Computed values

crystal & space group & system & functional & remark & result \\
\hline
Ta3N5 & Cmcm & - & r2SCAN0 & - & calculated band gap 3.23 eV \\
Ta(111)/monolayer WS2 contact & - & - & r2SCAN+rVV10 & - & unrelaxed work of separation 1.72 J/m²; spacing 1.97 Å; work function of the contact 3.89 eV; change of vacuum level on adding the sheet 0.524 eV \\
K2Pd2US4 & C2/m & - & r2SCAN & - & magnetic moment 0.00 μB per atom \\
orthorhombic palladium iodate & Pbca, orthorhombic & - & r2SCAN+rVV10 & - & hole mass (along b) 2.4 m_e; hole mass (along a) 3.1 m_e \\
monoclinic SrHg2InSb & C2/m, monoclinic & - & r2SCAN & - & density of states within about 0.4 eV of the Fermi level 0.254 states/eV per atom \\
SrMgSb & I4/mmm & - & HSE06 & doubtful: it includes the strain energy of another functional's geometry & formation energy -0.83 eV per atom \\
monoclinic BaYCuS3 & P2_1/m, monoclinic & - & r2SCAN shifted to the HSE06 gap & - & refractive index at 589 nm (at 25° from a) 2.43; refractive index at 589 nm (along b) 2.53; refractive index at 589 nm (at 41° from c) 2.57 \\
trigonal FrU(PO4)2 & P-3m1, trigonal & - & r2SCAN+U & - & energy above hull 0.0 meV/atom; density 4.61 g/cm³ \\
orthorhombic Zn3MnO4 & Pmn2_1, orthorhombic & - & r2SCAN+U & - & other spins edge below the valence band top 1.16 eV; other spins edge above the conduction band bottom 0.37 eV \\
orthorhombic Si4CGe3 & Amm2, orthorhombic & at 3 GPa & r2SCAN & - & longest distance from Si to its first shell of neighbours 2.345 Å; change in volume -2.912 % \\
orthorhombic InPd4Sb3 (010) surface & Imm2, orthorhombic & 5.6 Å film & PBEsol & doubtful & density of states within about 0.2 eV of the Fermi level 0.891 states/eV per atom \\
C12H14CoLiN10O2 & C2/c & - & r2SCAN + spin-orbit coupling & - & valence spin splitting 0.00 meV; valence spin splitting coefficient α 0.00 eV Å; conduction spin splitting 0.00 meV; conduction spin splitting coefficient α 0.00 eV Å \\
Y2UPu3N6 & C2/m & - & r2SCAN & - & sizes of spin moments (with spin-orbit coupling, U) 0.68 μB; sizes of spin moments (with spin-orbit coupling, Pu) 4.25 μB \\
PtB & P-1 & - & r2SCAN & - & elastic constant (C45) 61.8 GPa; elastic constant (C46) -0.8 GPa; elastic constant (C56) -22.5 GPa \\
Nb(110) (Im-3m) on GdTaO4(010) (P2/c) & - & - & r2SCAN+rVV10 & this method failed a lab check: work of separation & work of separation 1.69 J/m² \\
rhombohedral HfNi3 & R-3m, rhombohedral & CB electrons & HSE06 + spin-orbit coupling & - & Seebeck coefficient at 300 K (doping 1e+18 per cm³) -9 μV/K; Seebeck coefficient at 300 K (doping 1e+19 per cm³) -9 μV/K; Seebeck coefficient at 300 K (doping 1e+20 per cm³) -9 μV/K; Seebeck coefficient at 300 K (doping 1e+21 per cm³) -6 μV/K \\